## PbTiO₃ (space group No. 38)
MACE-MPA-0 (machine-learned potential) results
unit-cell volume (Z = 2): 131.1 Å³
volume per atom: 13.11 Å³

## Y₄As₂Te₃ (space group No. 187)
LDA results
cell volume V (9 atoms): 265.3 Å³
volume per atom: 29.48 Å³

## CsK2 (space group P63/mmc)
LDA results
remark: doubtful
volume of the unit cell (12 atoms): 899.7 Å³

## TiTaAl2 (space group Cmmm)
GGA-PBEsol results
unit cell volume (8 atoms): 128.3 Å³
volume per atom: 16.04 Å³

## CuSnO2 (space group P4mm)
PBE+D3(BJ) results
unit cell volume: 61.23 Å³
number of formula units Z: 1

## Ba₄PoTe₃ (space group No. 221)
optB86b-vdW results
cell volume V (8 atoms): 345.8 Å³
volume per atom: 43.23 Å³

## In2AlP2As (space group P3m1)
GGA-PBEsol results
unit-cell volume: 147.1 Å³
number of atoms in the cell: 6

## FeGaCrO₄ (space group No. 74)
r2SCAN+U results
volume of the unit cell (28 atoms): 296.5 Å³

## Zr₂PtPdGe₂ (space group No. 187)
mBEEF results
unit-cell volume (6 atoms): 102.3 Å³

## cubic ZrN
LDA results
volume of the conventional unit cell (Z = 4): 93.02 Å³

## Y₆InAgZn₄ (space group No. 139)
MACE-MPA-0 (machine-learned potential) results
volume of the unit cell: 570.9 Å³
number of formula units Z: 2

## CoPt2Cu (space group P-6m2)
EAM (force field) results
cell volume V: 50.70 Å³
number of formula units Z: 1

## NiCu₂Al (space group No. 166)
GGA-PBEsol results
unit cell volume (hexagonal axes): 143.4 Å³
number of atoms in the cell: 12
volume per atom: 11.95 Å³

## Mn2AlIn3 (space group Fmmm)
r²SCAN results
unit cell volume (24 atoms): 507.8 Å³

## PtPb (space group P63/mmc)
r²SCAN results
conventional cell volume (4 atoms): 89.36 Å³

## SnSiO₄ (space group No. 65)
rigid-ion Morse (force field) results
unit-cell volume (12 atoms): 121.0 Å³

## MgZr₃ (space group No. 221)
GGA-PBE results
unit cell volume: 89.60 Å³
number of atoms in the cell: 4
volume per atom: 22.40 Å³

## Ca4P6O19 (space group P-1)
r²SCAN results
unit cell volume: 747.0 Å³
number of atoms in the cell: 58

## NaLiTa2S6 (space group R3)
MACE-MPA-0 (machine-learned potential) results
cell volume V (hexagonal axes): 628.7 Å³
number of formula units Z: 3

## K₂CaY₂Te₅ (space group No. 160)
r2SCAN+rVV10 results
cell volume V (hexagonal axes, 30 atoms): 1040 Å³

## CoMoN2 (space group P63/mmc)
GGA-PBEsol results
conventional cell volume: 70.40 Å³
number of formula units Z: 2

## Pt3Al (space group Pm-3m)
LAK results
volume of the unit cell (Z = 1): 60.57 Å³

## W₃Rh (space group No. 221)
MS0 results
unit cell volume: 60.57 Å³
number of formula units Z: 1

## SrSn2Pb (space group P4/mmm)
MACE-MPA-0 (machine-learned potential) results
unit cell volume: 120.3 Å³
number of formula units Z: 1

## PbVO₃ (space group No. 11)
r2SCAN+U results
cell volume V (10 atoms): 149.0 Å³

## ScAlN₂ (space group No. 12)
GGA-PBEsol results
unit cell volume: 157.6 Å³
number of atoms in the cell: 16

## Ta₄Ni₃Si₂ (space group No. 189)
r²SCAN results
volume of the conventional unit cell (Z = 1): 128.4 Å³

## Na2Li2CaP2 (space group R-3m)
r2SCAN+D3(BJ)-ATM results
unit cell volume (hexagonal axes, 21 atoms): 400.3 Å³

## Sc₄BiSe₃ (space group No. 47)
r²SCAN results
unit cell volume (8 atoms): 176.9 Å³

## La₂Ni₃MnSi₄ (space group No. 115)
r²SCAN results
cell volume V: 166.3 Å³
number of formula units Z: 1
volume per atom: 16.63 Å³

## SrNbO₂N (space group No. 46)
HSE06 results
conventional cell volume: 260.8 Å³
number of formula units Z: 4

## willemite-type Zn₂GeO₄
r²SCAN results
unit cell volume (hexagonal axes): 1673 Å³
number of formula units Z: 18